Computed values

rhombohedral TlPbF3 (space group R3c)
functional: r²SCAN shifted to the HSE06 gap + SOC
onset of direct absorption at 1 per μm: 4.60 eV
calculated onset above band gap: 0.18 eV
onset of direct absorption at 10 per μm: 4.86 eV
direct absorption at 589 nm: 0.00 per μm
efficiency of an ideal solar cell 0.5 μm thick by direct absorption: 0.0 %